Computed values

| Formula | Space group | Functional | Remark | K/μ | v<sub>l</sub> [km s⁻¹] | Shear sound velocity [km s⁻¹] | Average acoustic velocity [km s⁻¹] | Characteristic Debye temperature Θ [K] | Minimum lattice thermal conductivity [W m-1 K-1] |
|---|---|---|---|---|---|---|---|---|---|
| trinickel boride | No. 82 | r2SCAN | metallic, and in good metals electrons carry most of the heat | 3.36 | 6.53 | 3.02 | 3.40 | 485 | 1.6 |
| Al<sub>4</sub>Ru<sub>5</sub>Sc | No. 123 | r2SCAN | metallic, and in good metals electrons carry most of the heat | 2.24 | 6.38 | 3.38 | 3.77 | 468 | 1.3 |
| Bi<sub>2</sub>F<sub>12</sub>Mg | No. 2 | r²SCAN+rVV10 | - | 1.40 | 3.11 | 1.88 | 2.08 | 262 | 0.68 |
| Bi4F15 | R-3c | r2SCAN | metallic, and in good metals electrons carry most of the heat | 2.29 | 3.68 | 1.93 | 2.16 | 258 | 0.67 |